Calculated properties

When V2SiO5 (space group Fddd, no. 70) is calculated with r2SCAN+U, the maximum sphere-projected spin moment is 1.48 Bohr magnetons, the average spin splitting within 1 eV below the valence band maximum is 0.044 eV, the mean spin splitting ⟨ΔE_s⟩ of the empty bands (lowest 1 eV) is 0.021 eV and the relative energy of the lowest-lying non-altermagnetic spin structure (lowest altermagnet taken as zero) is 0.6 meV per magnetic atom.
When Cu3SnP7 (copper tin phosphide) (space group P21/m, no. 11) is calculated with hybrid DFT (HSE06), the calculated E_g is 1.15 eV.
When the Pu-Al compound PuAl (space group P4/mmm, no. 123) is calculated with PBEsol+D3(BJ)-ATM, the formation energy per atom is -0.26 eV per atom.
When HgCd2O3 (mercury cadmium oxide) (space group R-3m, no. 166) is calculated with HSE06 + spin-orbit coupling, the relaxation-time-normalized electrical conductivity of the undoped crystal parallel to the a axis at 900 K is 0.0034 ×10¹⁸ per Ω m s and the undoped conductivity σ along lattice vector c divided by scattering time τ at 900 K is 0.0043 ×10¹⁸ per Ω m s.
When ScSb3S6 (space group P21/m) is calculated with r2SCAN+rVV10, the density is 4.20 g cm⁻³, the energy above the lowest-energy combination of other phases is 8 meV atom⁻¹ and the cohesion energy is 3.89 eV per atom.
We ran DFT (r2SCAN) on TmCoGa5 (space group P4/mmm) and found that its bulk modulus is 100 GPa.
We ran r2SCAN+rVV10 on the Y-Bi compound YBi5 (space group Cmmm, no. 65) and found that its plasma frequency is 6.08 eV, its square root of the mean-square Fermi velocity is 8.61 ×10⁵ m/s, its ρ_0 × λ is 12.5 ×10⁻¹⁶ Ω m², its plasma frequency along the direction where it is lowest is 4.15 eV, its ħω_p (max) is 7.17 eV and its ρ × λ (best axis) is 9.51 ×10⁻¹⁶ Ω m².
We ran DFT (r2SCAN) on full-Heusler Ni2TiIn(100) surface (top layer 2 Ni, then TiIn) and found that its WF is 4.51 eV.